Simulation summary

Be12BC7 (R-3) by r²SCAN -> conventional cell volume (hexagonal axes) 817.2 Å³, number of formula units Z 6
cubic La-Al compound LaAl6 (Pm-3m) by LDA -> cell volume (Z = 1) 211.7 Å³
Fe2CrMoO8 (C2/m) by PBE+U -> unit cell volume (48 atoms) 659.5 Å³
monoclinic Ca-Pd-Sn compound Ca2Pd3Sn2 (C2/m) by r²SCAN -> volume of the conventional unit cell 306.5 Å³, number of atoms in the cell 14
tetragonal potassium sodium bromide K2Na3Br5 (I4/mmm) by r²SCAN -> unit cell volume 611.9 Å³, number of formula units Z 2
orthorhombic vanadium molybdenum boride V2MoB4 (Immm) by r²SCAN -> conventional cell volume (14 atoms) 123.8 Å³
orthorhombic magnesium cadmium zinc sulfide MgCdZn2S4 (Amm2) by GGA-PBEsol -> unit cell volume 341.2 Å³, number of formula units Z 2
orthorhombic Pt-In compound Pt4In (Cmmm) by r²SCAN -> unit cell volume (20 atoms) 319.8 Å³, volume per atom 15.99 Å³
rhombohedral GePTe3 (R-3) by rev-vdW-DF2 -> unit-cell volume (hexagonal axes, 30 atoms) 862.2 Å³, volume per atom 28.74 Å³
rhombohedral potassium stannate trihydrate (K2Sn(OH)6) (R32) by r²SCAN+rVV10 -> volume of the unit cell (hexagonal axes, Z = 3) 475.2 Å³
PbFe2(P2O7)2 (P-1) by r²SCAN+U -> unit cell volume (Z = 1) 259.8 Å³, volume per atom 12.37 Å³
CeGa3(BO3)4 (R32) by r²SCAN+U -> unit cell volume (hexagonal axes, 60 atoms) 591.0 Å³, volume per atom 9.850 Å³
hexagonal ytterbium copper silicide YbCuSi (P63/mmc) by r²SCAN -> unit cell volume 112.1 Å³, number of formula units Z 2
tetragonal Al4NPAs2 (P-42m) by HSE12s -> cell volume 146.3 Å³, number of formula units Z 1
orthorhombic Mg-Cd compound Mg2Cd (Cmcm) by GGA-PBE -> unit cell volume (Z = 4) 260.0 Å³
Sc4SiS2 (Cmcm) by r²SCAN -> unit cell volume 539.8 Å³, number of formula units Z 4, volume per atom 19.28 Å³
hexagonal molybdenum diselenide (MoSe2) (P63mc) by r²SCAN+rVV10 -> volume of the unit cell (12 atoms) 247.8 Å³
AgGaSnF7 (Imma) by r²SCAN -> cell volume 632.4 Å³, number of formula units Z 4
KNa2P3O9 (P-1) by r²SCAN -> volume of the conventional unit cell (Z = 2) 397.8 Å³
cubic potassium tetrafluoroborate (KBF4) (P213) by r²SCAN -> conventional cell volume (24 atoms) 329.5 Å³, volume per atom 13.73 Å³
cubic lanthanum thallium carbide La3TlC (Pm-3m) by PET-OMAD-S (machine-learned potential) -> conventional cell volume 139.8 Å³, number of atoms in the cell 5, volume per atom 27.95 Å³
Nb (Im-3m) by LDA -> unit cell volume (2 atoms) 34.09 Å³, volume per atom 17.05 Å³
cubic hafnium nitride Hf27N26 (Fm-3m) by r²SCAN -> unit cell volume (Z = 4) 2502 Å³
hexagonal Au-Pb-Sn compound AuPbSn (P63mc) by r²SCAN+rVV10 -> unit cell volume (6 atoms) 179.2 Å³, volume per atom 29.86 Å³